Simulation summary

## La₄Ag₃Zn₂ (P3̄m1, no. 164)
r²SCAN results
plasma frequency: 3.06 eV
rms Fermi velocity: 3.53 ×10⁵ m/s
resistivity times mean free path: 19.8 ×10⁻¹⁶ Ω m²
lowest plasma frequency: 2.54 eV
highest plasma frequency: 3.28 eV
resistivity times mean free path along best axis: 17.4 ×10⁻¹⁶ Ω m²

## La₃Ir₂In₃ (C2/m, no. 12)
r²SCAN results
plasma frequency: 3.07 eV
rms Fermi velocity: 4.58 ×10⁵ m/s
resistivity times mean free path: 25.3 ×10⁻¹⁶ Ω m²
lowest plasma frequency: 2.69 eV
highest plasma frequency: 3.60 eV
resistivity times mean free path along best axis: 19.2 ×10⁻¹⁶ Ω m²

## LaY₂Ni (Cmcm, no. 63)
r²SCAN results
plasma frequency: 2.50 eV
rms Fermi velocity: 2.69 ×10⁵ m/s
resistivity times mean free path: 22.8 ×10⁻¹⁶ Ω m²
lowest plasma frequency: 2.27 eV
highest plasma frequency: 2.81 eV
resistivity times mean free path along best axis: 19.0 ×10⁻¹⁶ Ω m²

## Ni6AlSi (P4/mmm)
r²SCAN results
plasma frequency: 2.86 eV
rms Fermi velocity: 2.17 ×10⁵ m/s
resistivity times mean free path: 15.5 ×10⁻¹⁶ Ω m²
lowest plasma frequency: 2.81 eV
highest plasma frequency: 2.89 eV
resistivity times mean free path along best axis: 15.3 ×10⁻¹⁶ Ω m²

## Ni₂RhPd (Pmmm, no. 47)
r²SCAN results
plasma frequency: 6.33 eV
rms Fermi velocity: 4.64 ×10⁵ m/s
resistivity times mean free path: 6.73 ×10⁻¹⁶ Ω m²
lowest plasma frequency: 5.75 eV
highest plasma frequency: 6.87 eV
resistivity times mean free path along best axis: 5.26 ×10⁻¹⁶ Ω m²

## FeNiP (I4̄m2, no. 119)
r²SCAN results
plasma frequency: 2.59 eV
rms Fermi velocity: 2.57 ×10⁵ m/s
resistivity times mean free path: 20.8 ×10⁻¹⁶ Ω m²
lowest plasma frequency: 1.63 eV
highest plasma frequency: 2.95 eV
resistivity times mean free path along best axis: 16.2 ×10⁻¹⁶ Ω m²

## MgPd₂Ga₈ (C2/m, no. 12)
r²SCAN results
plasma frequency: 4.99 eV
rms Fermi velocity: 7.07 ×10⁵ m/s
resistivity times mean free path: 15.1 ×10⁻¹⁶ Ω m²
lowest plasma frequency: 4.06 eV
highest plasma frequency: 5.81 eV
resistivity times mean free path along best axis: 11.1 ×10⁻¹⁶ Ω m²

## Sc₂Au₇Zn₁₂ (P3̄, no. 147)
r²SCAN results
plasma frequency: 4.32 eV
rms Fermi velocity: 5.87 ×10⁵ m/s
resistivity times mean free path: 16.7 ×10⁻¹⁶ Ω m²
lowest plasma frequency: 4.00 eV
highest plasma frequency: 4.91 eV
resistivity times mean free path along best axis: 13.5 ×10⁻¹⁶ Ω m²

## Sr₂Pt₄GaSi₃ (P4̄m2, no. 115)
r²SCAN results
plasma frequency: 4.54 eV
rms Fermi velocity: 5.40 ×10⁵ m/s
resistivity times mean free path: 13.5 ×10⁻¹⁶ Ω m²
lowest plasma frequency: 3.03 eV
highest plasma frequency: 5.13 eV
resistivity times mean free path along best axis: 10.5 ×10⁻¹⁶ Ω m²

## Y₅Sn₂Bi₂ (Cmce, no. 64)
r2SCAN+rVV10 results
plasma frequency: 1.55 eV
rms Fermi velocity: 2.11 ×10⁵ m/s
resistivity times mean free path: 49.0 ×10⁻¹⁶ Ω m²
lowest plasma frequency: 1.06 eV
highest plasma frequency: 1.78 eV
resistivity times mean free path along best axis: 38.4 ×10⁻¹⁶ Ω m²

## La2Pt4ZnSi3 (P-4m2)
r²SCAN results
plasma frequency: 4.04 eV
rms Fermi velocity: 4.92 ×10⁵ m/s
resistivity times mean free path: 16.0 ×10⁻¹⁶ Ω m²
lowest plasma frequency: 2.30 eV
highest plasma frequency: 4.67 eV
resistivity times mean free path along best axis: 12.2 ×10⁻¹⁶ Ω m²

## Mg6Co16Si7 (Fm-3m)
r²SCAN results
plasma frequency: 1.30 eV
rms Fermi velocity: 1.12 ×10⁵ m/s
resistivity times mean free path: 36.1 ×10⁻¹⁶ Ω m²